Calculations on the Ti₃Pt₅/SiGe(110) interface with r2SCAN with HSE06 band edges (remark: this method failed its lab check) yield a Schottky barrier height for electrons of 0.78 eV and a Schottky barrier height for holes of 0.25 eV.